Crystal; Space group; Case; Theory; Plasma energy of the free electrons [eV]
BaPt2; #191; -; r²SCAN, from the optical spectrum; 1.15
BaHg4In2Ge2; #123; wavelength: 532, thickness: 10; PBEsol, from the optical spectrum; 5.18
K2Zn; Pnma; -; r²SCAN+rVV10, from the optical spectrum; 3.23
D022 TaPd3; I4/mmm; -; r²SCAN, from the optical spectrum; 4.55
MgAlSb; #139; wavelength: 532, thickness: 10; r²SCAN, from the optical spectrum; 5.93
Zr2InC MAX phase; -; wavelength: 450, thickness: 10; PBEsol, from the optical spectrum; 3.73
SnSb; #164; wavelength: 633, thickness: 10; r²SCAN, from the optical spectrum; 3.53
Ca3Pt; #63; -; r²SCAN, from the optical spectrum; 2.67
Ba2RhO4; I4/mmm; wavelength: 633, thickness: 200; PBEsol, from the optical spectrum; 2.96
3R-Nb2CS2; -; -; r²SCAN+rVV10, from the optical spectrum; 2.11
Ca4MgHg5; #123; -; r²SCAN, from the optical spectrum; 6.09
LiCaCd; #63; -; r²SCAN, from the optical spectrum; 3.80